Calculated properties

[r²SCAN] Mn12Ge5 (R32) (remark: the magnetic order is undecided): total magnetic moment = 14.02 μB per formula unit
[r2SCAN+rVV10] Pb(OH)4 (I41): total magnetic moment = 0.00 μB per formula unit
[r2SCAN+U] BaSr₃Mn₄O₁₂ (P6̄m2, #187): total magnetic moment = 0.00 μB per formula unit
[r²SCAN] Al3Si3O3N5 (P-6): total magnetic moment = 0.00 μB per formula unit
[r²SCAN] Fe₂VSe₃ (Cmcm, #63): total magnetic moment = 0.00 μB per formula unit
[r2SCAN+U] Li₁₅Cu₉Ti₈Ge₄O₃₆ (P1̄, #2): total magnetic moment = 0.00 μB per formula unit
[r²SCAN] TlCu3Te3 (R-3): total magnetic moment = 0.00 μB per formula unit
[r²SCAN] Ag2CuF6 (P2/m): total magnetic moment = 0.00 μB per formula unit
[PBE] TiCoMoAl (F4̄3m, #216) (remark: another spin order may be lower): total magnetic moment = 2.91 μB per formula unit
[r²SCAN] CsTi₄Ge₂Si₂Te₄ (Cmm2, #35): total magnetic moment = 0.00 μB per formula unit
[PBE] La3RuC4 (Immm): total magnetic moment = 0.00 μB per formula unit
[r²SCAN] Li₂NiO₃ (C2/m, #12): total magnetic moment = 0.00 μB per formula unit